Zr2TiAuN (P4/mmm) by r2SCAN meta-GGA => perceptual lightness L* 77, a* (CIELAB colour) 1, CIELAB b* 1, CIELAB chroma C* 1
LiSmCu2P2 (P-3m1) by r2SCAN meta-GGA => perceptual lightness L* 70, a* (CIELAB colour) 1, CIELAB b* 0.00, CIELAB chroma C* 1
YPd4Sn (C2/m) by r2SCAN meta-GGA => perceptual lightness L* 77, a* (CIELAB colour) 1, CIELAB b* 6, CIELAB chroma C* 6
Y3Ir2Ge4 (C2/m) by r2SCAN meta-GGA => perceptual lightness L* 75, a* (CIELAB colour) -1, CIELAB b* 3, CIELAB chroma C* 4